First-principles data

r2SCAN+U predicts that VOBr [Pmmn] has a unit cell volume (6 atoms) of 112.8 Å³.